Calculated properties

Cr11Si24As in F222 by r2SCANh → net moment per formula unit 1.00 μB
Cs3Mn2F7 in I4/mmm by PBE+U → total magnetic moment 0.00 μB/formula unit
Mn3Co4 in I4/mmm by GGA-PBEsol (remark: another spin order may be lower) → magnetic moment 13.31 μB per formula unit
K2ZnO2 in Ibam by r2SCAN meta-GGA → magnetic moment 0.00 μB/formula unit